{"formula": "L12 Cu₃Pd", "xc": "DFT-r2SCAN", "bulk elastic modulus [GPa]": 169}
{"formula": "cubic Tb₄Sb₃", "sg": "I4̄3d", "case": "Cu at infinite dilution", "xc": "r2SCAN+rVV10", "remark": "it replaces Sb; with a chemical potential of -2.51 eV for the replaced atom", "ΔH_sol (elemental solute reference) [eV]": 0.31}
{"formula": "orthorhombic MnHg₃S₄", "sg": "Pmn2₁", "xc": "r2SCAN+rVV10", "distance to the convex hull [meV/atom]": 40, "cohesive energy [eV/atom]": 2.67, "volumetric mass density [g cm⁻³]": 6.66, "formation energy with SOC [eV/atom]": -0.425}
{"formula": "MoNi4 on InAs(110)", "xc": "r2SCAN with HSE06 band edges", "remark": "this method failed its lab check", "electron injection barrier [eV]": -0.47, "hole injection barrier [eV]": 0.72}
{"formula": "tetragonal Cu₄Ni₅Rh", "sg": "P4/mmm", "xc": "DFT-r2SCAN", "remark": "doubtful", "electron spin polarization in an energy window around EF [%]": -55.81}
{"formula": "Ca2Ir3AuGa4", "sg": "P-4m2", "xc": "DFT-r2SCAN", "mean Bader atomic volume of calcium [Å3]": 13.4, "mean Bader atomic volume of iridium [Å3]": 25.7, "mean Bader atomic volume of gold [Å3]": 22.6, "mean Bader atomic volume of gallium [Å3]": 14.4}
{"formula": "trigonal AlGaPd₄Zr₂", "sg": "P3̄m1", "xc": "DFT-r2SCAN", "L* value": 73, "redness (a*)": -4, "CIELAB b* (+ yellow, − blue)": -7, "CIELAB chroma C*": 8}
{"formula": "tetragonal Al₂Ir₂NiCrV₂", "sg": "P4̄m2", "xc": "DFT-r2SCAN", "site-projected magnetic moment of V [μB]": 0.98, "site-projected magnetic moment of Cr [μB]": -1.59, "site-projected magnetic moment of Ni [μB]": 0.61}
{"formula": "monoclinic AuGeAs", "sg": "C2", "case": "Hᵢ", "xc": "r2SCAN with HSE06 band edges", "(+/0) CTL above the VBM [eV]": 0.45, "(+/0) CTL below the CBM [eV]": 0.00}
{"formula": "Mn2Pt5In", "sg": "Pbam", "xc": "DFT-r2SCAN", "V/N [A^3/atom]": 15.6}
{"formula": "hexagonal GaRhV", "sg": "P6₃/mmc", "xc": "DFT-r2SCAN", "V/N [A^3/atom]": 13.8}
{"formula": "monoclinic Pd₂Ni₂TiZrHfAs₄", "sg": "Pm", "xc": "DFT-r2SCAN", "As-4p N(EF) per eV per As atom": 0.056}
{"formula": "trigonal Ni₃CoGe₂", "sg": "P3m1", "xc": "PET-OMat-S (machine-learned potential)", "remark": "without LO-TO splitting", "ω_max(Γ) [cm-1]": 296}
{"formula": "hexagonal GaScO₃", "sg": "P6₃cm", "xc": "DFT-r2SCAN", "remark": "without LO-TO splitting", "ω_max(Γ) [cm-1]": 718}
{"formula": "triclinic TlBF₅", "sg": "P1̄", "xc": "DFT-r2SCAN", "distance to the convex hull [meV/atom]": 24, "cohesive energy [eV/atom]": 4.43, "volumetric mass density [g cm⁻³]": 4.78, "formation energy with SOC [eV/atom]": -2.595}
{"formula": "orthorhombic RhLaN₃", "sg": "Cmmm", "xc": "DFT-r2SCAN", "mean Bader atomic volume of lanthanum [Å3]": 19.0, "mean Bader atomic volume of rhodium [Å3]": 16.7, "mean Bader atomic volume of nitrogen [Å3]": 11.5}